First-principles data

Within r²SCAN+rVV10, InSiSb (space group P-3m1, No. 164) is found to have a unit cell volume of 176.2 Å³ and a number of atoms in the cell of 6.